With r2SCAN, we obtain for intermetallic Pd₁₃Bi₃ (Amm2, no. 38) a calculated band gap in the presence of spin-orbit coupling of 0.00 eV.
With r2SCAN+rVV10, we obtain for CuHg₂GaSe₄ (copper mercury gallium selenide) (I4̄2m, no. 121) a calculated band gap in the presence of spin-orbit coupling of 0.00 eV.
Calculations on Ti5Ga2Sn (I4/mcm) with r2SCAN yield a calculated band gap in the presence of spin-orbit coupling of 0.00 eV.
Calculations on intermetallic Sr₂HgBi₂ (Cmc2₁, no. 36) with r2SCAN+rVV10 yield a calculated band gap in the presence of spin-orbit coupling of 0.00 eV.
With r2SCAN, we obtain for Co₃AuSi₆ (cobalt gold silicide) (R3̄m, no. 166) a calculated band gap in the presence of spin-orbit coupling of 0.00 eV.
With r2SCAN, we obtain for UCu4Al8 (I4/mmm) a calculated band gap in the presence of spin-orbit coupling of 0.00 eV.
With r2SCAN, we obtain for LiAlSbS₄ (Imma, no. 74) a calculated band gap in the presence of spin-orbit coupling of 0.00 eV.
With HSE06, we obtain for a random alloy of Ga0.65In0.35TaO4 (P2/c) a calculated band gap in the presence of spin-orbit coupling of 5.23 eV, a calculated minimum vertical gap between the valence and conduction bands of 5.53 eV and a calculated band gap bowing parameter of 0.14 eV.